## C13H16ClN5O3PtS in P-1
r2SCAN+rVV10 results
cell volume V (80 atoms): 820.0 Å³

## Al2Ga3InSb6 in Pmm2
DFT (PBEsol) results
cell volume V: 356.4 Å³
number of formula units Z: 1
volume per atom: 29.70 Å³

## Cd4Zn2Se3Te3 in Cm
PET-MAD-S 1.6 (machine-learned potential) results
cell volume V: 712.8 Å³
number of atoms in the cell: 24

## cubic ZrO2
PBE+D3 results
cell volume V: 131.6 Å³
number of formula units Z: 4